Simulation summary

Task: estimate the Stillinger-Weber (force field) result for HgZnCdSe3 (space group Cc) (+1% uniaxial strain along [010]).
Answer: energy relative to the unstrained structure 0.539 meV/atom and axial stress under uniaxial loading (tensile positive) 0.668 GPa

Task: estimate the PET-MAD-S 1.6 (machine-learned potential) result for Cd3MgSeTe3 (space group P3m1) (-1.5% uniaxial strain along [11-20]).
Answer: energy relative to the unstrained structure 0.802 meV/atom and axial stress under uniaxial loading (tensile positive) -0.520 GPa